DFT results

[r2SCAN+rVV10 with HSE06 band edges] AgMg2AlSe4 in I-42m, V(Mg), in the growth regime where the defect forms most readily (remark: further charges may be stable): defect formation energy at mid-gap = 1.34 eV
[r2SCAN+rVV10] Hf2GaN in P63/mmc: calculated band gap = 0.00 eV
[r2SCAN] HfNbB2 in Amm2: shear modulus μ = 187 GPa, Young's modulus E = 442 GPa
[r2SCAN] Ho4Ir7Ge6 in Im-3m: Ho 5d contribution to N(EF) in states per eV per Ho atom = 0.34, Ir 5d contribution to N(EF) in states per eV per Ir atom = 0.35, Ge 4s contribution to N(EF) in states per eV per Ge atom = 0.008, Ge 4p contribution to N(EF) in states per eV per Ge atom = 0.12
[MS2] Ni2HfGe2 in I4/mmm: D(E) averaged from about 0.2 eV below to about 0.2 eV above EF = 0.530 states/eV per atom
[r2SCAN] Ta4W, (100) film, slab thickness ca. 7 Å, Miller indices {210} referred to the underlying cubic lattice: calculated band gap = 0.00 eV
[r2SCAN] CoPdGa2 in P4/mmm: imaginary part of the interband dielectric function at 3 eV = 11, imaginary part of the interband dielectric function at 5 eV = 8.8
[r2SCAN] Sr2BiV3O11 in P-1, (100) surface, ending in half a plane of O over O, half a plane of O and V: outward displacement of the outermost O atoms relative to the slab centre = -0.18 angstrom
[r2SCAN] MgGa2SnN4 in Pmm2: lowest optical phonon frequency at Γ (imaginary shown as negative) = 133.4 1/cm, lattice thermal conductivity at 300 K, averaged over x, y and z = 50.56 W/m-K, isotopically pure lattice thermal conductivity κ_pure at 300 K, averaged over x, y and z = 55.10 W/m-K
[r2SCAN] SrY5 in Amm2: net magnetization = 0.22 T, Fermi-level spin polarization = 25 %
[r2SCAN] Ni3Zn in Cmmm: average QTAIM atomic volume of Ni = 11.2 Å³, average QTAIM atomic volume of Zn = 10.5 Å³
[r2SCAN+D3(BJ)] Bi3AlS6 in R3m, same cell size and shape as Bi3AlSe6: lowest optical phonon frequency at Γ (imaginary shown as negative) = -62.55 1/cm
[r2SCAN] MgScInS4 in Imma: phonon cutoff frequency = 404 1/cm, zone-center wavenumber νLO of the highest longitudinal mode = 404 1/cm, DOS-weighted average phonon frequency ωav = 216 1/cm, Debye temperature θD from the average phonon frequency = 415 K, largest phonon DOS gap = 0 1/cm, zero-point energy (ZPE) = 40.2 meV/atom
[r2SCAN] a-Mg70Ga20Zn10 (at.%) (remark: a learned potential made the glass): mass density = 3.05 g/cc
[r2SCAN] Li2InNpO6 in R3: average QTAIM atomic volume of Li = 3.1 Å³, average QTAIM atomic volume of In = 11.6 Å³, average QTAIM atomic volume of Np = 13.1 Å³, average QTAIM atomic volume of O = 14.2 Å³
[SevenNet-l3i5 (machine-learned potential)] TiTa2Mn in P4/mmm: Voigt–Reuss–Hill shear modulus = 17.61 GPa, Hill-averaged Young's modulus = 51.17 GPa, C11 = 240.7 GPa, C12 = 165.2 GPa, C13 = 164.9 GPa, C33 = 187.1 GPa
[rVV10] calcite-type CdCO3: orientation-averaged shear modulus G = 33.9 GPa, tensile modulus (isotropic) = 91.3 GPa, ν_iso = 0.346, C11 = 181 GPa, C12 = 93.7 GPa, C13 = 75.7 GPa
[PBEsol] MnCd3O4 in Pmmm: net magnetization = 0.00 μB/atom
[r2SCAN+rVV10] Sr6RhPd in Amm2: Rh 4d PDOS per atom integrated over occupied states = 9.1, band center ε_4d − EF of occupied Rh states = -1.56 eV, Pd 4d PDOS per atom integrated over occupied states = 9.7, band center ε_4d − EF of occupied Pd states = -2.77 eV
[r2SCAN] Ni3Sn-type Ti3In: Ti RMS displacement per axis at 0 K = 0.044 angstrom, In RMS displacement per axis at 0 K = 0.035 angstrom
[r2SCAN] TaPd5Zn in P4/mmm: 400–700 nm absorption cross section per volume of a sphere in water in the small-particle limit = 7.3 μm²/μm³, 700–1350 nm absorption cross section per volume of a sphere in water in the small-particle limit = 2.2 μm²/μm³
[r2SCAN] L12 TiPt3 in Pm-3m, (100) slab, top layer a half layer of Pt, then TiPt: outward displacement of the outermost Pt atoms relative to the slab centre = -0.30 angstrom
[rVV10] ordered W0.5Mo0.5Se2 in Cm, 6 GPa (remark: without LO-TO splitting): maximum zone-center phonon frequency (no LO-TO splitting) = 329 1/cm
[r2SCAN] Zn4SSeTe2 in I-4, neutral Te(S), supercell of 32 atoms: mean outward relaxation of the nearest neighbours around the defect = 0.216 angstrom, maximum host-atom displacement = 0.218 angstrom
[r2SCAN] Ca2Ni2P in C2/c: N(EF) = 0.50 per eV per atom
[PBEsol] FePt3 in I4/mmm: net magnetization = 0.94 μB/atom [measured: FePt3 (disordered, Fm-3m): saturation moment per atom = 1 μB (disordered by plastic deformation, 24.9 at.% Fe)]
[r2SCAN+U] Mo19O49 in P1 (remark: the magnetic order is undecided): highest magnetic moment on any atom = 1.61 μ_B, net magnetization = 0.00 T, FM stabilisation energy against the most favourable competing order = -15.1 meV per magnetic atom
[r2SCAN+rVV10] C14H18CuN4O14 in P-1: elastic stiffness C45 = 6.1 GPa, elastic stiffness C46 = 1.9 GPa, elastic stiffness C56 = 2.0 GPa
[r2SCAN] Ta2ReB2 in P4/mbm: compression modulus = 321 GPa
[r2SCAN+U] CuPdPt2O6 in Cmmm: Cu 3d PDOS per atom integrated over occupied states = 9.2, Cu 3d-band center vs. VBM (occupied states) = -4.51 eV, Pd 4d PDOS per atom integrated over occupied states = 8.5, Pd 4d-band center vs. VBM (occupied states) = -2.78 eV, Pt 5d PDOS per atom integrated over occupied states = 7.6, Pt 5d-band center vs. VBM (occupied states) = -4.55 eV
[Boltzmann equation in r2SCAN] layered perovskite BaLa2In2O7: relative coherence contribution to the lattice thermal conductivity at 300 K (BTE, r2SCAN) = 28.82 %, average frequency-normalised phonon linewidth at 300 K (Boltzmann transport, r2SCAN) = 4.38 %
[r2SCAN] CdIn2GeN4 in I-42m: net magnetization = 0.00 μB/atom